Calculated properties

At the r²SCAN level, K4FeNp3O12 (Im-3m, no. 229) shows a unit cell volume of 589.6 Å³ and a number of formula units Z of 2.

According to r2SCAN+D3(BJ), HgGa4As4S (R3m, no. 160) has a volume of the unit cell (hexagonal axes) of 688.4 Å³ and a number of atoms in the cell of 30.